According to r2SCAN meta-GGA, Mg$_2$InAl intermetallic in R$\bar{3}$m has a formation energy relative to the convex hull of 94 meV/atom, an atomisation energy per atom of 2.36 eV atom⁻¹, a Fermi-level density of states of 0.37 per eV per atom, a bare electronic specific heat coefficient γ of 3.48 mJ/(mol K²) and a crystal density of 3.70 g/cm³.
According to r2SCAN meta-GGA, BaGe(BO3)2 in R-3 has a phonon contribution to the entropy (T = 50 K) of 13 J/(mol K), a phonon contribution to the entropy (T = 100 K) of 42 J/(mol K), a phonon contribution to the entropy (T = 200 K) of 105 J/(mol K), a phonon contribution to the entropy (T = 298 K) of 160 J/(mol K), a phonon contribution to the entropy (T = 600 K) of 290 J/(mol K) and a phonon contribution to the entropy (T = 1000 K) of 404 J/(mol K).
According to r2SCAN meta-GGA, Ca4Au3As in I4/mmm has a formation energy relative to the convex hull of 60 meV/atom, an atomisation energy per atom of 3.63 eV atom⁻¹, a Fermi-level density of states of 0.45 per eV per atom, a bare electronic specific heat coefficient γ of 8.40 mJ/(mol K²), a crystal density of 7.31 g/cm³ and a ΔH$_f$ (incl. SOC) of -0.943 eV atom⁻¹.
According to r2SCAN+rVV10, Tl2SnCl6 in Fm-3m has a phonon contribution to the entropy (T = 50 K) of 100.8 J/(mol K), a phonon contribution to the entropy (T = 100 K) of 194.4 J/(mol K), a phonon contribution to the entropy (T = 200 K) of 321.3 J/(mol K), a phonon contribution to the entropy (T = 298 K) of 404.1 J/(mol K), a phonon contribution to the entropy (T = 600 K) of 557.1 J/(mol K) and a phonon contribution to the entropy (T = 1000 K) of 670.5 J/(mol K).
At the PBEsol+DMFT level, Ni$_2$AgGa$_2$ intermetallic in P$\bar{3}$m1 (lattice fixed to that of Pt$_2$AgGa$_2$) shows an electronic heat capacity coefficient of 8.650 mJ/(mol K²).
At the r2SCAN+rVV10 level, K4AgPu3S8 in C2/m shows a formation energy relative to the convex hull of 33 meV/atom, an atomisation energy per atom of 4.30 eV atom⁻¹, a Fermi-level density of states of 0.49 per eV per atom, a bare electronic specific heat coefficient γ of 18.6 mJ/(mol K²), a crystal density of 5.06 g/cm³ and a ΔH$_f$ (incl. SOC) of -1.644 eV atom⁻¹.
At the r2SCAN meta-GGA level, Sc$_5$Si$_2$Sb in I4/mcm shows a formation energy relative to the convex hull of 23 meV/atom, an atomisation energy per atom of 4.84 eV atom⁻¹, a Fermi-level density of states of 0.72 per eV per atom, a bare electronic specific heat coefficient γ of 13.60 mJ/(mol K²), a crystal density of 4.03 g/cm³ and a ΔH$_f$ (incl. SOC) of -0.840 eV atom⁻¹.
At the PBEsol+DMFT level, Mo$_2$Ag$_3$Co$_3$ intermetallic in Amm2 (uniaxial strain ∥ [010]: -3%) shows an electronic heat capacity coefficient of 24.840 mJ/(mol K²).